Simulation summary

1. Pt3GaO8 (space group R-3m): r2SCAN+rVV10 B_0 87 GPa